Calculated properties

compound & symmetry & theory & result \\
\hline
KBa2BiO5 & Immm & r²SCAN & unit-cell volume 338.8 Å³; number of atoms in the cell 18 \\
In2GaAlSb3P & Cm & SevenNet-l3i5 (machine-learned potential) & unit cell volume 491.5 Å³; number of atoms in the cell 16 \\
Nb3VPt6Zn2 & I4mm & SevenNet-0 (machine-learned potential) & unit-cell volume 379.9 Å³; number of atoms in the cell 24 \\
barium lutetium tantalate & Fm-3m & r²SCAN & volume of the conventional unit cell 589.6 Å³; number of atoms in the cell 40 \\